First-principles data

According to r2SCAN+rVV10, NbRh3(111) [Pm-3m]/TiIr3(111) [Pm-3m] has a work of separation of 6.12 J/m², a shortest distance across of 2.69 Å and a contact potential of -0.0220 eV.
According to HSE06, O on S's site in NbS3 (P21/c) (site 4e at 0.38 0.16 0.59) has a transition level above valence band (+1/0) of 0.27 eV, a transition level below conduction band (+1/0) of 0.83 eV, a transition level above valence band (0/-1) of 0.90 eV and a transition level below conduction band (0/-1) of 0.19 eV.
At the r2SCAN+rVV10 level, TaICl3 (Immm) shows a field gradient Vzz (Ta) of -15.4 ×10²¹ V/m², a field gradient's asymmetry (Ta) of 0.41, a quadrupole coupling size (Ta) of 1177 MHz, a highest NQR line (Ta) of 248 MHz, a field gradient Vzz (I) of -42.7 ×10²¹ V/m² and a field gradient's asymmetry (I) of 0.33.
According to r2SCAN, Pd3SrP (Cm) has a mean Bader charge (Sr) of 1.44 e, a mean Bader charge (Pd) of -0.39 e and a mean Bader charge (P) of -0.27 e.
According to r2SCAN+SOC, holes in Co2TaScSb2 (Pmn21) (remark: The undoped crystal's own electrons and holes change the coefficient by 10 μV/K or more up to 10¹⁹ per cm³ at 900 K, and the second set's often at heavier doping and lower temperature too. Those values hang on the gap, and on giving electrons and holes the same relaxation time. HSE06 gives these bands a gap of 1.21 eV) has a Seebeck coefficient at 900 K (doping 1e+18 per cm³) of 102 μV/K, a Seebeck coefficient at 900 K (doping 1e+19 per cm³) of 512 μV/K, a Seebeck coefficient at 900 K (doping 1e+20 per cm³) of 352 μV/K and a Seebeck coefficient at 900 K (doping 1e+21 per cm³) of 187 μV/K.
According to r2SCAN, a (0001)-oriented surface of epsilon-nickel nitride (nonmagnetic calculation) has a surface energy of 2.01 J/m².
At the r2SCAN+rVV10 level, Al(100) [Fm-3m]/Ca4P2O(001) [I4/mmm] shows a shortest distance across of 2.48 Å and an interface dipole of 2.06 eV.
At the r2SCAN level, SrAg2In2 (I4/mmm) shows a wavelength (dip in reflectance) of 570 nm and a reflectance (dip in reflectance) of 63 %.
According to r2SCAN+rVV10, C10H12O4 (P21) has an electron density of states mass of 20 m_e, an effective density of conduction states at 300 K of 2.2e+21 per cm³, a distance to the next conduction band of 0.00 eV, a hole mass of 9.4 m_e, a hole density of states mass of 12 m_e and an effective density of valence states at 300 K of 1e+21 per cm³.
According to HSE06, a lithium interstitial defect in rutile tin dioxide (P42/mnm) has a transition level below conduction band (+1/0) of 0.03 eV.
At the HSE06 level, interstitial Co in ZrO2 (P42/nmc) (remark: further charges may be stable) shows an emission width at 300 K (hole capture at charge +1) of 0.62 eV.
At the r2SCAN level, GaPd8Te2 (C2/m) shows a permittivity at 633 nm (ε1) of -2.6 and a permittivity at 633 nm (ε2) of 18.
According to r2SCAN+rVV10, SrCaIrGa (R3m) has an interband ε2 (3 eV) of 5.7 and an interband ε2 (5 eV) of 3.1.
According to r2SCAN+U, Cu2NiO4 (C2/c) has a rms displacement along one axis at 298 K (Cu) of 0.063 Å, a rms displacement along one axis at 298 K (Ni) of 0.078 Å and a rms displacement along one axis at 298 K (O) of 0.076 Å.
At the r2SCAN level, CoFe2V (F-43m) shows a reflectance (450 nm) of 57 %, a reflectance (550 nm) of 59 %, a reflectance (633 nm) of 56 % and a reflectance (650 nm) of 55 %.
At the r2SCAN+U shifted to the HSE06 gap level, CoNiLiF6 (P42nm) shows a refractive index at long wavelengths of 1.64, an electronic permittivity of 2.68, a refractive index at 589 nm of 1.69, a birefringence at long wavelengths of 0.005, a birefringence at 589 nm of 0.011 and a Abbe number of 13.
According to G0W0+BSE, ScSeF (Pmmn) has a binding energy of the lowest direct exciton of 0.604 eV, an energy of the lowest bright exciton of 2.976 eV and a refractive index at 589 nm with excitons of 2.430.
According to HSE06, C7H6ClNS (P-1) has a calculated band gap of 3.16 eV.
According to r2SCAN+rVV10, Sn3I4Br2 (P-3m1) has a formation energy of -0.61 eV per atom.
At the HSE06 level, Br substituting for Te in La2NTe (Cccm) (1 in 8) (remark: doubtful: it includes the strain energy of another functional's geometry) shows a substitution energy of 0.06 eV.
According to r2SCAN, Pd2InGe (P21/m) has a shear modulus of 29.5 GPa, a Young's modulus of 81.6 GPa, a Poisson ratio of 0.38, a density of 9.14 g/cm³, a hydrostatic bulk modulus of 114 GPa and a universal anisotropy index of 2.6.
At the r2SCAN level, α-strontium metasilicate (C2/c) shows a mean Bader charge (Sr) of 1.67 e, a mean Bader charge (Si) of 3.31 e and a mean Bader charge (O) of -1.66 e.
At the r2SCAN level, CuPd3Mg4 (R-3m) shows a volume of 15.6 Å³ per atom.
At the r2SCAN level, PdNiHf (I4mm) shows a volume of 15.4 Å³ per atom.
According to r2SCAN+rVV10, SnMnCu2Te3S (Cm) has a quadrupole coupling size (Mn) of 23.3 MHz, a highest NQR line (Mn) of 6.98 MHz, a field gradient Vzz (Sn) of 4.72 ×10²¹ V/m², a field gradient's asymmetry (Sn) of 0.23, a field gradient Vzz (S) of 9.65 ×10²¹ V/m² and a field gradient's asymmetry (S) of 0.11.
According to r2SCAN, a neutral Cd vacancy in Li2CdPb (Fm-3m) (Cd-rich) has a unrelaxed formation energy of 0.59 eV.
At the r2SCAN level, K3Nb3O6(BO3)2 (P31m) shows a largest shear thickness coupling k2 of 25.7 %, a largest clamped film e31f of 2.29 C/m² and a largest harvesting figure of 17.0 GPa.
At the r2SCAN+rVV10 level, Co(0001) [P63/mmc]/InTe(111) [Fm-3m] shows a work of separation of 1.85 J/m², a shortest distance across of 2.67 Å and a contact potential of 0.85 eV.
At the r2SCAN level, Pd3NiZrHf2As4 (Pm) shows an electrons per atom (filled shells, Hf 5d) of 3.0, a band centre from the Fermi level (filled shells, Hf 5d) of -3.23 eV, an electrons per atom (filled shells, Zr 4d) of 3.1, a band centre from the Fermi level (filled shells, Zr 4d) of -3.00 eV, an electrons per atom (filled shells, Ni 3d) of 8.9 and a band centre from the Fermi level (filled shells, Ni 3d) of -2.02 eV.
At the r2SCAN level, Pt2Mo (Immm) shows a unscreened plasma energy of free electrons of 6.07 eV, a least unscreened plasma energy over polarisations of 4.39 eV, a lowest plasmon of 12.70 eV, a sunlight absorbed by an opaque piece of 34 %, a daylight through a 10 nm film of 10 % and a width of hyperbolic range of 0.02 eV.
At the r2SCAN+rVV10 level, Bi2Mg (I4/mmm) shows a states at the Fermi level per eV per atom of its element (Bi 6s) of 0.011 and a states at the Fermi level per eV per atom of its element (Bi 6p) of 0.53.
According to HSE06, PdP2O6 (Pmna) has a lowest optical phonon at the zone centre (negative if imaginary) of 39.37 cm⁻¹.